First-principles data

| formula | space group | method | valence-band separation Ev1 − Ev2 [eV] |
|---|---|---|---|
| alpha-calcium zinc phosphate | - | r²SCAN | 0.07 |
| CaPbSn2Cl8 | #2 | r2SCAN+rVV10 | 0.01 |